DFT results

1. terbium tetraboride [P4/mbm]: B3LYP orientation-averaged shear modulus G 144 GPa, effective isotropic Young modulus Y 341 GPa, ν_iso 0.184, C11 452 GPa, C12 72.7 GPa, C13 33.9 GPa
2. rocksalt silver monobromide: BLYP orientation-averaged shear modulus G 7.06 GPa, effective isotropic Young modulus Y 19.7 GPa, ν_iso 0.395, C11 37.9 GPa, C12 27.9 GPa, C13 27.9 GPa [expt.: shear modulus = 8.8 GPa, Young's modulus = 25.3 GPa, Poisson's ratio = 0.399 (rock salt, single crystal, 300 K, Hill average of measured single-crystal constants, ultrasonic pulse), C11 = 56.3 GPa (bromyrite, single crystal, 299 K), C12 = 33 GPa (rock-salt, single crystal, 300 K)]
3. magnesium metasilicate ilmenite: DFT-HSE06 orientation-averaged shear modulus G 133 GPa, effective isotropic Young modulus Y 330 GPa, ν_iso 0.242, C11 468 GPa, C12 156 GPa, C13 80.5 GPa [expt.: shear modulus = 132 GPa (ilmenite structure, 298 K, isotropic average), Poisson's ratio = 0.24 (akimotoite), C11 = 472 GPa (ilmenite, single crystal), C12 = 168 GPa (ilmenite, single crystal), C13 = 70 GPa (ilmenite structure, 298 K); MgSiO3 (phase not stated): Young's modulus = 90 GPa (ceramic)]